DFT results

Calculations on Ag2K3Rb3O2 in P-4m2 with GGA-PBE yield a conventional cell volume of 339.8 Å³, a number of formula units Z of 1 and a volume per atom of 33.98 Å³.
With r²SCAN+rVV10, we obtain for SnV3CsSb4 in P6/mmm a conventional cell volume (Z = 1) of 241.7 Å³.
With SevenNet-l3i5 (machine-learned potential), we obtain for LiNa3O2 in R-3m a conventional cell volume (hexagonal axes) of 343.8 Å³ and a number of formula units Z of 3.
With GGA-PBEsol, we obtain for In2Si2O7 in C2/m a conventional cell volume (22 atoms) of 265.2 Å³.
Calculations on Bi2Cs4S in C2/m with r²SCAN+rVV10 yield a conventional cell volume (14 atoms) of 614.2 Å³.
With GGA-PBEsol, we obtain for SnGaAgO4 in I-4 a conventional cell volume (Z = 2) of 225.4 Å³ and a volume per atom of 16.10 Å³.
With HSE06+D3, we obtain for BaSiOTeSe in P212121 a conventional cell volume of 517.4 Å³ and a number of formula units Z of 4.
With PET-OMat-S (machine-learned potential), we obtain for MgNiSc in P-62m a conventional cell volume (9 atoms) of 158.8 Å³.
Calculations on Na3AsSe4 in P-421c with SevenNet-l3i5 (machine-learned potential) yield a conventional cell volume (Z = 2) of 419.7 Å³.
Calculations on CuRu2W in Fm-3m with DFT-LDA yield a conventional cell volume of 214.1 Å³, a number of formula units Z of 4 and a volume per atom of 13.38 Å³.
With SevenNet-0 (machine-learned potential), we obtain for AgCs3Te in P63/m a conventional cell volume of 504.2 Å³ and a number of formula units Z of 2.
Calculations on BiMnNa in P4/nmm with r²SCAN yield a conventional cell volume of 157.6 Å³ and a number of atoms in the cell of 6.